La6InSn2 (P-62m) | r²SCAN | theoretical band gap with spin-orbit coupling 0.00 eV
Au2PdCa8 (C2/m) | r²SCAN | shear modulus 9.5 GPa | Young's modulus 25.6 GPa | Poisson ratio 0.35 | density 3.60 g/cm³ | hydrostatic bulk modulus 27.9 GPa | universal anisotropy index 2.4
TaNbAsBi (Pc) | OFR2 | volume 19.9 Å³ per atom
Rh3V (Pm-3m), substitutional Cr impurity at the Rh site (Cr_Rh), 1 in every 24 substituted | MS-B86bl | density of states within about 0.4 eV of the Fermi level 0.657 states/eV per atom | spin polarisation near the Fermi level -6.44 % | net spin moment of the cell 1.587 μB | largest spin moment on one atom 2.300 μB
W2AgYO8 (C2/m), (11-1) face, Ag-terminated, with a half-occupied layer of O, a half-occupied layer of O and O beneath, from the bulk band edges | r²SCAN | surface ionization energy 6.20 eV
ordered Sn0.5Ge0.5Se0.5S0.5 (P2_1/m) | r2SCAN+rVV10 | volume 24.2 Å³ per atom
NiMoZr2 (P4/mmm) | r²SCAN | bulk modulus 146 GPa
Pu2MnLiO8 (Cmmm) | r2SCAN+U | energy above hull 200 meV/atom | density 7.81 g/cm³
α-Ga2O3 (R-3c) | r²SCAN | band edge's slope at 300 K (conduction edge at a fixed lattice) -0.23 meV/K | band edge's zero point shift (conduction edge at a fixed lattice) -151 meV | band edge's shift at 300 K (conduction edge at a fixed lattice) -182 meV
C8H14N2O2 (P-1) | HSE | theoretical band gap 4.27 eV
Mo2N3 (P6_3/mmc) | r²SCAN | formation energy -0.16 eV per atom
Hf2CoPd (C2/m) | r2SCAN+SOC | orbital moments (spins along b, Co) 0.032 μB
ordered Sr0.5Ca0.5PtGa (P-3m1) | r²SCAN | bulk modulus 67 GPa
Sr3SeS2 (P-3m1) | r2SCAN+rVV10 | electrons per atom (filled shells, Se 4p) 5.5 | band centre from the valence band top (filled shells, Se 4p) -1.01 eV | electrons per atom (filled shells, S 3p) 5.5 | band centre from the valence band top (filled shells, S 3p) -1.33 eV
Ni2NbTe2Se (P2_1/m) | r2SCAN+rVV10 | reflectance (450 nm) 45 % | reflectance (550 nm) 43 % | reflectance (633 nm) 44 % | reflectance (650 nm) 44 %
Y2Zn5Ge (Cmcm) | r²SCAN | formation energy -0.54 eV per atom
Sc6PdS4 (Cmcm) | r²SCAN | resistivity times mean free path along worst axis 37.6 ×10⁻¹⁶ Ω m²
Zn7CaO8 (P3m1), neutral vacant Ca site (VCa), calcium chemical potential at its upper limit | r²SCAN | formation energy 8.66 eV
AlSrF5 (P2_1/c) | r²SCAN | bulk over shear modulus 2.02 | longitudinal sound speed 5.50 km/s | transverse sound speed 3.01 km/s | mean sound speed 3.35 km/s | Debye temperature 429 K | minimum lattice thermal conductivity 1.2 W/(m K)
Ra(OH)2·3H2O (Pnma) | r2SCAN+rVV10 | energy above hull 0.0 meV/atom | cohesive energy 3.87 eV/atom | density 4.01 g/cm³ | formation energy with spin-orbit coupling -1.397 eV/atom
Fe3CoB4 (Amm2) | r²SCAN | volume 8.0 Å³ per atom
HgCd2Te3 (Cc), (010) face, film thickness 20.7 Å | HSE | surface ionization energy 5.61 eV
Cd3Hf5 (P4/mmm) | r²SCAN | mean distance to the nearest neighbour 3.064 Å | lattice constant a 3.083 Å | lattice constant c 17.94 Å | mean distance from the Cd site to its first shell of neighbours 3.118 Å
InFeTa6 (Pm-3) | r²SCAN | states at the Fermi level 0.86 per eV per atom
IrCr4Mo (F-43m) | r²SCAN | largest spin moment within a sphere 0.42 μB | mean spin splitting in the top 1 eV of filled states 0.073 eV | mean spin splitting in the bottom 1 eV of empty states 0.13 eV | largest spin polarisation of a current 21 %
FeLa3O7 (Cmcm) | r²SCAN | theoretical band gap 0.19 eV
Ca4AsS2Cl (I4/mmm) | r2SCAN shifted to the HSE06 gap | theoretical onset above band gap 0.06 eV | onset of direct absorption at 10 per μm 2.96 eV | direct absorption at 589 nm 0.00 per μm | efficiency of an ideal solar cell 0.5 μm thick by direct absorption 15.7 %
alpha-UO3 (P-3m1) | r2SCAN+rVV10 | formation energy -3.20 eV per atom [measured: UO3 (γ): formation enthalpy -1223.8 kJ/mol (298.15 K)]
TcCsF8 (P4/nmm) | r²SCAN | electron mass (along c) 4.0 m_e
Ta3SbP6O24 (R3) | r²SCAN | energy above hull 0.0 meV/atom | cohesive energy 5.93 eV/atom | density 4.17 g/cm³ | formation energy with spin-orbit coupling -2.547 eV/atom
C18H12AuS12 (P-1) | SOGGA (remark: doubtful: it includes the strain energy of another functional's geometry) | formation energy 0.09 eV per atom
KNaTl2Si2 (P4mm) | PET-OMat-S (machine-learned potential) | lowest optical phonon at the zone centre (negative if imaginary) 58.14 cm⁻¹